DFT results

Q: What does r2SCAN+U give for inverse spinel TiMg2O4 (space group #74)?
A: The conventional cell volume (Z = 4) is 300.4 Å³.